First-principles data

At the GFN1-xTB (tight binding) level, SnSi5 (I-4m2) (remark: doubtful: it relaxed to a cell whose proportions differ from the given one's by over 8%) shows a volume of 17.5 Å³ per atom.
At the r2SCAN+rVV10 level, Y2Se3 (Pnma) shows a formation energy of -2.19 eV per atom.
At the r2SCAN+rVV10 level, Ruddlesden-Popper Sr2SnO4 (I4/mmm) shows a density of 5.78 g/cm³, an energy above competing phases of 5 meV/atom and a cohesive energy of 5.39 eV/atom.
At the r2SCAN level, RbLi2YF6 (P21/m) shows a shear modulus of 26 GPa and a Young's modulus of 67 GPa.